Calculated properties

Q: What does r2SCAN+U+rVV10 give for PdV2O6 (space group C2/c)?
A: The density is 4.13 g cm⁻³ and the energy relative to competing phases is 40 meV/atom.

Q: What does r2SCAN+rVV10 give for non-crystalline indium tin tungsten oxide (Sn/(In+Sn+W) = 0.24, W/(In+Sn+W) = 0.14) (remark: a learned potential made the glass)?
A: The density is 6.92 g cm⁻³.

Task: estimate the r²SCAN result for the Ca-Cu compound Ca2Cu7 (space group #166).
Answer: density 6.27 g cm⁻³, energy relative to competing phases 8 meV/atom, E_coh per atom 3.60 eV/atom and D(EF) 0.46 per eV per atom

Q: What does HSE06 give for ZrSnTe3 (space group P21/m)?
A: The density is 5.55 g cm⁻³ and the energy relative to competing phases is 43 meV/atom.

Task: estimate the r²SCAN result for Ta3InC2S2 (space group #194).
Answer: density 9.97 g cm⁻³, energy relative to competing phases 33 meV/atom, E_coh per atom 6.74 eV/atom and D(EF) 0.31 per eV per atom

Task: estimate the r2SCAN+rVV10 result for the lanthanum niobium fluoride LaNbF7 (space group #15).
Answer: density 5.15 g cm⁻³, energy relative to competing phases 22 meV/atom and E_coh per atom 5.73 eV/atom

Task: estimate the r²SCAN result for the Li-Sc-In-Al compound LiScInAl (space group #47).
Answer: density 4.133 g cm⁻³, average nearest-neighbor distance ⟨dNN⟩ 2.918 Å, cell length a 3.657 Å, b-axis lattice constant 4.548 Å, lattice parameter c 4.678 Å and mean distance between the lithium site and the 12 closest atoms 3.050 Å

Q: What does r²SCAN give for the Mg-Ni-Pd compound Mg4NiPd3 (space group #166) (remark: elastically unstable)?
A: The density is 6.48 g cm⁻³.

Task: estimate the r²SCAN result for Pd5CuCd3 (space group I4mm).
Answer: density 10.87 g cm⁻³, energy relative to competing phases 14 meV/atom, E_coh per atom 3.42 eV/atom and D(EF) 0.27 per eV per atom

Task: estimate the r²SCAN result for the Ta-V-Pd-Au compound Ta5VPdAu (space group #6) (2 + 2 superlattice).
Answer: density 15.35 g cm⁻³, average nearest-neighbor distance ⟨dNN⟩ 2.627 Å, cell length a 5.104 Å, b-axis lattice constant 5.169 Å, lattice parameter c 10.33 Å and β (conventional cell) 90.01 °

Q: What does HSE06 give for the cesium thallium mercury selenide CsTlHg2Se4 (space group #121) (no spin)?
A: The density is 6.56 g cm⁻³.

Task: estimate the r²SCAN result for lanthanum sesquisulfide (space group #164).
Answer: density 4.613 g cm⁻³, average nearest-neighbor distance ⟨dNN⟩ 2.882 Å, cell length a 4.652 Å, lattice parameter c 7.183 Å and mean distance between the lanthanum site and the 7 closest atoms 2.988 Å
Measurements on La2S3 (phase not stated) find a density of 4.911 g/cm³.

Task: estimate the r²SCAN result for ordered Sn0.5Ge0.5Te (space group #186).
Answer: density 5.67 g cm⁻³, energy relative to competing phases 10 meV/atom and E_coh per atom 3.06 eV/atom

Q: What does r2SCAN+U give for β-iron(II) molybdate (space group #12)?
A: The density is 4.33 g cm⁻³ and the energy relative to competing phases is 19 meV/atom.
In the lab, FeMoO4 (C2/m) shows a density of 4.368 g/cm³ (β (MnMoO4 type, monoclinic), X-ray density).